formula & symmetry & functional & result \\
\hline
rhombohedral Ni$_{2}$PtSi$_{4}$ & R-3m, #166 & DFT (r2SCAN) & states at Fermi level with spin-orbit coupling 0.25 per eV per atom; cohesive energy with spin-orbit coupling 5.17 eV/atom \\
orthorhombic MoNbW & Fmm2, #42 & DFT (r2SCAN) & states at Fermi level with spin-orbit coupling 0.47 per eV per atom \\
tetragonal AgIr$_{2}$Mg$_{2}$Zn$_{5}$ & P4/mbm, #127 & DFT (r2SCAN) & states at Fermi level with spin-orbit coupling 0.22 per eV per atom \\
orthorhombic Pd$_{5}$SnTi$_{6}$ & Cmmm, #65 & DFT (r2SCAN) & states at Fermi level with spin-orbit coupling 0.86 per eV per atom \\